First-principles data

| crystal | space group | functional | remark | energy of formation [eV/atom] |
|---|---|---|---|---|
| W4Ca3SrBa8O24 | P-1 | DFT-r2SCAN | - | -3.05 |
| Y2Ca2O5 | Cmcm | PBE0 | - | -3.36 |
| AlInCu2Pd2Ti2 | P-4m2 | optB88-vdW | doubtful: it includes the strain energy of another functional's geometry | -0.45 |
| Li7O2I3 | I4/mmm | DFT-r2SCAN | - | -1.72 |
| Ba2Ag3Ga | Pmm2 | DFT-r2SCAN | - | -0.32 |
| RuY2O6 | P2_1/c | DFT-r2SCAN | - | -2.55 |
| Al15YEr4 | R-3m | DFT-r2SCAN | - | -0.46 |
| WMo3 | Fm-3m | DFT-r2SCAN | - | -0.01 |
| Laves phase Bi2Cs | Fd-3m | revPBE+D3 | - | -0.28 |
| 4H-RhBaO3 | - | DFT-r2SCAN | - | -1.85 |
| GaSc4GeO | Cmcm | DFT-r2SCAN | - | -1.43 |
| Ru2TcHf3 | P4/mmm | DFT-r2SCAN | - | -0.77 |